Calculated properties

LiBa2ReN4 (P21/m, #11), Mo-on-Re substitution by r²SCAN with HSE06 band edges → acceptor ionization energy (0/1-) 0.95 eV, trap depth Ec − Et (0/1-) 1.87 eV
Pb2B2O5 (P1, #1), Bi-on-Pb substitution, Wyck. 1a, frac. coords. 0.75 0.49 0.17 by HSE06 (remark: further charges may be stable) → trap level Et − Ev (1+/1-) 2.93 eV, trap depth Ec − Et (1+/1-) 0.83 eV
nowackiite (Cu6Zn3As4S12), missing Cu atom, Wyckoff 9b, (x, y, z) = (0.04, 0.59, 0) by HSE06 → acceptor ionization energy (0/1-) 0.07 eV, trap depth Ec − Et (0/1-) 1.57 eV
alpha-As2Te3 (C2/m, #12), Sb-on-Te substitution, lattice site 4i, frac. coords [0.28, 0, 0.34] by r²SCAN+rVV10 with HSE06 band edges (remark: further charges may be stable) → trap level Et − Ev (1+/1-) 0.05 eV, trap depth Ec − Et (1+/1-) 0.71 eV
Nb2S9 (P-1, #2), N-on-S substitution, lattice site 2i, frac. coords [0.01, 0.58, 0.79] by HSE06 → acceptor ionization energy (0/1-) 0.76 eV, trap depth Ec − Et (0/1-) 1.28 eV
Ba4B2ON4 (Cmce, #64), N-on-B antisite defect by r²SCAN with HSE06 band edges (remark: further charges may be stable) → trap level Et − Ev (1-/2-) 3.32 eV, trap depth Ec − Et (1-/2-) 0.68 eV
AlN, complex formed by an O-on-N substitution and a Ga-on-Al substitution by r2SCAN → trap level Et − Ev (1+/1-) 3.98 eV
La2Zr2O7 (C2/m), O vacancy, site 2c at 0 0 0.5 by DD-RSH-CAM → trap level Et − Ev (2+/1+) 4.58 eV, trap depth Ec − Et (2+/1+) 2.62 eV, trap level Et − Ev (1+/0) 5.38 eV, donor ionization energy (1+/0) 1.82 eV, acceptor ionization energy (0/1-) 6.55 eV, trap depth Ec − Et (0/1-) 0.65 eV
Mg2BrCl3 (R-3m), interstitial Cl by r²SCAN+rVV10 with HSE06 band edges → trap level Et − Ev (1+/0) 2.03 eV, donor ionization energy (1+/0) 4.49 eV, acceptor ionization energy (0/1-) 2.51 eV, trap depth Ec − Et (0/1-) 4.01 eV
Cu4Zr7S16 (R3m, #160), Al-on-Zr substitution, Wyck. 3a, frac. coords. 0 0 0.81 by r²SCAN with HSE06 band edges (remark: further charges may be stable) → trap level Et − Ev (1+/1-) 0.07 eV, trap depth Ec − Et (1+/1-) 1.02 eV
InAlTe3 (Cc), Fe on In's site by HSE06 → acceptor ionization energy (0/1-) 0.24 eV, trap depth Ec − Et (0/1-) 1.36 eV
Cu6TaNbSe8 (F-43m, #216), W-on-Ta substitution by DD-RSH-CAM (remark: further charges may be stable) → trap level Et − Ev (1+/0) 1.53 eV, donor ionization energy (1+/0) 1.20 eV, acceptor ionization energy (0/1-) 2.51 eV, trap depth Ec − Et (0/1-) 0.23 eV
La3CuGeSe7 (P63, #173), missing Ge atom by r²SCAN+rVV10 with HSE06 band edges → trap level Et − Ev (2-/4-) 1.47 eV, trap depth Ec − Et (2-/4-) 0.68 eV
Mg3BiN (Pm-3m, #221), interstitial H by r²SCAN with HSE06 band edges → trap level Et − Ev (1+/0) 1.26 eV, donor ionization energy (1+/0) 0.00 eV
BaAs2O6 (C2/c, #15), K-on-Ba substitution by r²SCAN with HSE06 band edges (remark: further charges may be stable) → acceptor ionization energy (0/1-) 1.39 eV, trap depth Ec − Et (0/1-) 3.61 eV
chalcopyrite AgGaSe2, Se-on-Ga antisite defect by HSE06 → trap level Et − Ev (1+/0) 0.54 eV, donor ionization energy (1+/0) 0.86 eV, acceptor ionization energy (0/1-) 0.78 eV, trap depth Ec − Et (0/1-) 0.62 eV
AgCuZnSiTe4 (I-4, #82), Sr-on-Ag substitution by r²SCAN+rVV10 with HSE06 band edges → trap level Et − Ev (1+/0) 0.97 eV, donor ionization energy (1+/0) 0.01 eV
monoclinic ZrO2 (P21/c, #14), complex formed by interstitial F and an Al-on-Zr substitution by PBE0 (remark: Al_Zr–F_i(0) can rearrange into a lower defect; Al_Zr–F_i can rearrange into a lower defect) → trap level Et − Ev (0/2-) 2.43 eV
SnS2 (R-3m, #166), missing Sn atom, crystallographic site 6c, frac. coords. [0, 0, 0.44] by r²SCAN+rVV10 with HSE06 band edges → trap level Et − Ev (1+/0) 0.95 eV, donor ionization energy (1+/0) 1.32 eV, trap level Et − Ev (0/4-) 2.04 eV, trap depth Ec − Et (0/4-) 0.22 eV
Ag2CdGeS4 (Pmn21, #31), missing Ag atom by r²SCAN with HSE06 band edges → trap level Et − Ev (1+/0) 0.09 eV, donor ionization energy (1+/0) 1.67 eV, acceptor ionization energy (0/1-) 0.11 eV, trap depth Ec − Et (0/1-) 1.65 eV
ordered Ga1.75Al0.25O3 (P-1, #2), Cr-on-Ga substitution, lattice site 2i, frac. coords [0.09, 0.09, 0.7] by HSE06 → trap level Et − Ev (3+/2+) 0.04 eV, trap depth Ec − Et (3+/2+) 4.33 eV, trap level Et − Ev (2+/1+) 0.85 eV, trap depth Ec − Et (2+/1+) 3.53 eV, trap level Et − Ev (1+/0) 2.64 eV, donor ionization energy (1+/0) 1.74 eV
MgTiIrAl (F-43m, #216), missing Al atom by HSE06 → acceptor ionization energy (0/1-) 0.01 eV, trap depth Ec − Et (0/1-) 1.61 eV, trap level Et − Ev (1-/2-) 0.04 eV, trap depth Ec − Et (1-/2-) 1.58 eV, trap level Et − Ev (2-/3-) 0.10 eV, trap depth Ec − Et (2-/3-) 1.53 eV
BaAl(BO3)F2 (P-62c), Eu on Ba's site by HSE06 → trap level Et − Ev (1+/0) 2.62 eV, donor ionization energy (1+/0) 5.69 eV, trap level Et − Ev (0/2-) 8.03 eV, trap depth Ec − Et (0/2-) 0.27 eV
Ge(TeO3)2 (P21/c, #14), missing Te atom by r²SCAN with HSE06 band edges → trap level Et − Ev (1+/0) 2.09 eV, donor ionization energy (1+/0) 3.29 eV, acceptor ionization energy (0/1-) 2.33 eV, trap depth Ec − Et (0/1-) 3.05 eV, trap level Et − Ev (3-/4-) 3.50 eV, trap depth Ec − Et (3-/4-) 1.88 eV